Computed values

| Compound | Space group | Functional | Remark | Magnetic moment per formula unit [μB] |
|---|---|---|---|---|
| Ti2VS4Te2 | C2/m, No. 12 | r2SCAN+D3(BJ) | another spin order may be lower | 2.09 |
| K3Ag3P2 (potassium silver phosphide) | R-3m, No. 166 | DFT (r2SCAN) | - | 0.00 |
| Co2TeO6 | P312, No. 149 | r2SCAN+U | - | 0.00 |
| pyrite-type SnO2 | Pa-3, No. 205 | DFT (r2SCAN) | - | 0.00 |